DFT results

formula; symmetry; system; method; remark; surface energy [J/m2]
(1 1 0)-oriented monoclinic Ga2S3 surface; -; -; DFT (r2SCAN); may be polar; 0.57
Ti3Zn2Ga; Cmmm; (131) surface; DFT (r2SCAN); -; 1.89
Zr2MnFe3; R-3m; (11-23) surface; DFT (r2SCAN); -; 2.29
orthorhombic LaFeO3; Pnma; (100) surface; DFT (r2SCAN); -; 1.20
Ga(OH)F2; Pnma; (001) surface; DFT (r2SCAN); -; 0.71
La9Co2Bi9; I4/mmm; (210) surface; DFT-PBEsol; -; 0.67
(2 0 1)-oriented GaNb6Ta surface; Pm-3; -; DFT (r2SCAN); -; 2.44
(11-20)-oriented Ge2Ta surface; P6_222; -; DFT-PBEsol; -; 1.73
(3 1 -1)-oriented O7Sc5 surface; C2/m; -; DFT (r2SCAN); -; 1.30
Sc2Se3; P21/m; (010) surface, 9.5 Å film; r2SCAN+D3(BJ)-ATM; -; 0.90
(0 0 1)-oriented Ag2N4O8Pd surface; P2_1/c; top layer O (out of AgN2O), then O, AgN2 (out of AgN2O) and 3 O; DFT (r2SCAN); -; 0.12
(0 0 1)-oriented HfMg2Se8Sn2 surface; C2/m; -; r2SCAN+rVV10; may be polar; 0.54
(0 1 0)-oriented MgO4Te surface; P2_1/c; -; DFT (r2SCAN); -; 1.20
Ti6Ga2O; Fm-3m; (111) surface, 18.5 Å film; optB86b-vdW; doubtful: it includes the strain energy of another functional's geometry; 2.48
(1 1 0)-oriented Mo2P surface; Pnnm; -; DFT (r2SCAN); -; 2.25
(1 0 0)-oriented ClFHTl surface; Ima2; -; r2SCAN+rVV10; -; 0.27